Calculated properties

Task: estimate the r2SCAN meta-GGA result for cadmium(II) selenide (CdSe) (R3m).
Answer: frequency of the lowest Γ-point optical mode (negative values denote imaginary frequencies) 28.04 1/cm